Computed values

With DFT-r2SCAN, we obtain for a (010) slab of RbCON4H (P-1) (terminated by Rb over O, from the bulk band edges) a surface ionization energy of 4.4 eV.

Calculations on the (110) surface of Aurivillius-phase SrBi2Ta2O9 (Cmc21) (ending in BiO over O, from the bulk band edges) with DFT-r2SCAN yield a surface ionization energy of 6.8 eV.

Calculations on a (110) slab of ordered Mg0.75Hg0.25Se (Pmn21) (terminated by MgSe over MgSe and MgSe, from the bulk band edges) with DFT-HSE06 yield a surface ionization energy of 6.5 eV.

Calculations on the (100) surface of CaGe2O5 (Pbam) (ending in 2 O over Ca, from the bulk band edges) with DFT-r2SCAN yield a surface ionization energy of 7.3 eV.

Calculations on the (22-1) surface of KYW2O8 (C2/c) (ending in O over KWO, from the bulk band edges) with DFT-r2SCAN yield a surface ionization energy of 7.2 eV.

Calculations on a (010) slab of Cu1 Rb2 S4 V1 (Fddd) (film thickness 16.6 Å) with DFT-r2SCAN yield a surface ionization energy of 4.4 eV.

Calculations on a (101) slab of vanadium monoxide (VO) (Pmmn) with r2SCAN+U+rVV10 yield a surface ionization energy of 2.2 eV.

With DFT-HSE06, we obtain for the (001) surface of Na2LiAlF6 (P21/c) (ending in half a plane of Na over F, from the bulk band edges) a surface ionization energy of 9.1 eV.

With r2SCAN+rVV10, we obtain for a (11-20) slab of C1 K1 N1 O1 (R3m) (film thickness 12.5 Å) a surface ionization energy of 5.8 eV.

With DFT-r2SCAN, we obtain for a (11-20) slab of rubidium iodate (RbIO3) (R3m) (terminated by O over RbIO, from the bulk band edges) a surface ionization energy of 6.2 eV.

Calculations on the (001) surface of VO3 (C2/m) (ending in half a plane of O over half a plane of O and 2 O, from the bulk band edges) with DFT-HSE06 yield a surface ionization energy of 8.7 eV.

Calculations on a (101) slab of In2 S1 Se2 (I41md) (terminated by half a plane of In over S, from the bulk band edges) with r2SCAN+rVV10 yield a surface ionization energy of 6.3 eV.

Calculations on a (100) slab of Cd2 Se1 Te2 Zn1 (Cmc21) (film thickness 19.8 Å) with DFT-r2SCAN yield a surface ionization energy of 5.6 eV.

Calculations on a (010) slab of Mg1 Se3 Zn2 (Cc) (terminated by MgZnSe2 over MgZnSe2, from the bulk band edges) with DFT-HSE06 yield a surface ionization energy of 6.4 eV.

Calculations on a (010) slab of As2 Cs2 Pt1 (Cmcm) with DFT-r2SCAN yield a surface ionization energy of 1.8 eV.

With DFT-r2SCAN, we obtain for a (100) slab of Ge1 In4 S4 (Pa-3) (terminated by In over In and 2 S, from the bulk band edges) a surface ionization energy of 5.9 eV.

Calculations on a (010) slab of O4 Ti1 V1 (Pmc21) (film thickness 8.7 Å) with DFT-r2SCAN yield a surface ionization energy of 5.6 eV.

With DFT-HSE06, we obtain for the (110) surface of Ba3Ga10GeO20 (C2/m) (ending in O over BaGa2O2, from the bulk band edges) a surface ionization energy of 7.0 eV.

With DFT-HSE06, we obtain for a (11-20) slab of As1 Te3 V3 (P63/m) (terminated by half a plane of As over V, from the bulk band edges) a surface ionization energy of 5.0 eV.

Calculations on a (11-1) slab of B2 Cu2 S3 Se1 (C2) (terminated by S over CuB, from the bulk band edges) with DFT-r2SCAN yield a surface ionization energy of 5.2 eV.

With DFT-HSE06, we obtain for a (001) slab of monoclinic Mo8O23 (P2/c) (terminated by half a plane of O over MoO, half a plane of O and 2 O, from the bulk band edges) a surface ionization energy of 6.9 eV.

Calculations on Bi_Te in a sheet of O7 Se1 Te2 (1 out of 8) with DFT-r2SCAN yield an ionization energy of 8.4 eV.

With DFT-HSE06, we obtain for a (101) slab of Cd1 Mg2 S4 Zn1 (I-42m) (terminated by half a plane of S over Cd, from the bulk band edges) a surface ionization energy of 6.5 eV.

Calculations on a (010) slab of Al3 As1 In1 P3 (Cm) (film thickness 7.9 Å) with DFT-HSE06 yield a surface ionization energy of 6.0 eV.

Calculations on a (01-1) slab of Gd3 La5 O12 (P1) (terminated by O over LaO2, from the bulk band edges) with DFT-r2SCAN yield a surface ionization energy of 4.5 eV.

Calculations on a (001) slab of Al2 Ge2 O7 (C2/c) (terminated by Al over 2 O, from the bulk band edges) with DFT-r2SCAN yield a surface ionization energy of 7.2 eV.

With DFT-r2SCAN, we obtain for a (010) slab of aluminum tetraoxycarbide (Al4CO4) (Cmc21) a surface ionization energy of 5.5 eV.

With DFT-HSE06, we obtain for a (10-11) slab of Fe3 Ge2 V2 (R3m) (terminated by V over Fe, Ge, Fe, V and Fe, from the bulk band edges) a surface ionization energy of 4.2 eV.

Calculations on the (10-10) surface of Rb2LiCrBr6 (P-3m1) (6.3 Å film) with r2SCAN+rVV10 yield a surface ionization energy of 6.0 eV.

Calculations on a (010) slab of Cd3 S1 Se2 (Cc) (film thickness 6.4 Å) with DFT-PBEsol yield a surface ionization energy of 5.7 eV.

With WC, we obtain for a (001) slab of Bi2 In3 La1 (C2/c) (film thickness 4.6 Å) a surface ionization energy of 4.0 eV.

With DFT-HSE06, we obtain for a (0001) film of Mg3Bi2 (about 14 Å thick) an ionization energy of 5.4 eV.